Calculated properties

| Compound | Space group | System | Functional | Bulk modulus B [GPa] | experimental value |
|---|---|---|---|---|---|
| ZrHf2B6 | R-3m | - | PBEsol | 261 | - |
| Nb2HfCN2 | I4/mmm | - | PBEsol | 308 | - |
| galena (PbS) | Fm-3m | - | LDA | 65 | bulk modulus 58.6 GPa (galena, 298 K, adiabatic, from single-crystal constants) |
| PaGeO4 | I4_1/amd | - | r2SCAN | 177 | - |
| TaZr2C2N | I4/mmm | - | PET-MAD-S 1.6 (machine-learned potential) | 220 | - |
| VTiSe2 | P-3m1 | - | r2SCAN | 83 | - |
| TiSnBa2O6 | Fm-3m | P = 3 GPa | MACE-MPA-0 (machine-learned potential) | 161 | - |
| nitratine (NaNO3) | R-3c | - | r2SCAN | 33 | bulk modulus 26.7 GPa |